{"compound": "rhombohedral Al2NP", "space_group": "R3m", "method": "BEEF-vdW", "cell volume (hexagonal axes) [Å³]": 183.7, "number of formula units Z": 3, "volume per atom [Å³]": 15.31}
{"compound": "Hg4ZnSeTe4", "space_group": "R3m", "method": "PET-OMat-S (machine-learned potential)", "conventional cell volume (hexagonal axes) [Å³]": 1026, "number of formula units Z": 3}
{"compound": "SrCuAlSi2", "space_group": "I-4m2", "method": "PBEsol", "cell volume [Å³]": 180.2, "number of atoms in the cell": 10}
{"compound": "Rb2YUS4", "space_group": "P2/m", "method": "r2SCAN+rVV10", "volume of the unit cell [Å³]": 222.4, "number of atoms in the cell": 8}
{"compound": "cubic K2CuBiI6", "space_group": "Fm-3m", "method": "MACE-MPA-0+D3(BJ) (machine-learned potential)", "cell volume V [Å³]": 1598, "number of atoms in the cell": 40}
{"compound": "orthorhombic MoCu3", "space_group": "Pmmm", "method": "PBEsol", "unit cell volume (4 atoms) [Å³]": 49.75}
{"compound": "beta-AgI", "method": "r2SCAN", "volume of the conventional unit cell [Å³]": 141.9, "number of formula units Z": 2, "volume per atom [Å³]": 35.48}
{"compound": "trigonal Ga2AlNAs2", "space_group": "P3m1", "method": "r2SCAN", "unit cell volume (6 atoms) [Å³]": 110.2}
{"compound": "ScIrBi", "space_group": "F-43m", "method": "r2SCAN", "cell volume [Å³]": 268.2, "number of atoms in the cell": 12}
{"compound": "L12 AuCu3", "method": "MACE-MPA-0 (machine-learned potential)", "volume of the unit cell (Z = 1) [Å³]": 54.40}
{"compound": "trigonal GaAlBi2", "space_group": "P3m1", "method": "PET-OMAD-S (machine-learned potential)", "unit-cell volume [Å³]": 127.4, "number of atoms in the cell": 4}
{"compound": "monoclinic PbGeO2", "space_group": "Cm", "method": "LDA", "unit-cell volume (16 atoms) [Å³]": 258.0}
{"compound": "Ho2ScSiSe2", "space_group": "Immm", "method": "r2SCAN", "cell volume V (12 atoms) [Å³]": 274.3, "volume per atom [Å³]": 22.86}
{"compound": "monoclinic MoTi2NbN4", "space_group": "P2/m", "method": "rev-vdW-DF2", "unit cell volume (8 atoms) [Å³]": 79.99}
{"compound": "tetragonal PrTeCl", "space_group": "P4/nmm", "method": "PET-OMat-S (machine-learned potential)", "unit cell volume (6 atoms) [Å³]": 168.2}
{"compound": "orthorhombic CaRhAl", "space_group": "Pnma", "method": "r2SCAN", "volume of the conventional unit cell (Z = 4) [Å³]": 232.1}